{"formula": "HfGe", "sg": "Cmcm", "xc": "MS-B86bl", "cell volume V [Å³]": 143.3, "number of formula units Z": 4}
{"formula": "Nb3Mo2Ru", "sg": "P4/mmm", "xc": "PBEsol", "cell volume V (Z = 1) [Å³]": 96.21}
{"formula": "Ni3InAl2", "sg": "P4/mmm", "xc": "r2SCAN", "cell volume V [Å³]": 77.16, "number of formula units Z": 1}
{"formula": "Sr2Cu2CdO2S2", "sg": "I4/mmm", "xc": "PBEsol", "cell volume V (Z = 2) [Å³]": 298.8, "volume per atom [Å³]": 16.60}